## C28H10F10 [P-1]
r2SCAN+rVV10 results
mean Bader charge (C): 0.22 e
mean Bader charge (H): 0.07 e
mean Bader charge (F): -0.67 e

## GaAs/GaP interface on AlP(001)
HSE06 + spin-orbit coupling results
electron barrier from the first layer into the second: 0.00148 eV
hole barrier from the first layer into the second: 0.678 eV
calculated first layer's gap: 1.47 eV
calculated second layer's gap: 2.15 eV

## gadolinium hafnium oxide Gd4Hf3O12 [P-1]
r2SCAN and HSE06 results
highest polar longitudinal frequency: 710 cm-1

## Sr-Ti-Pt-Al compound SrTiPt2Al [I-4m2]
DFT-r2SCAN results
resistivity times mean free path along worst axis: 32.4 ×10⁻¹⁶ Ω m²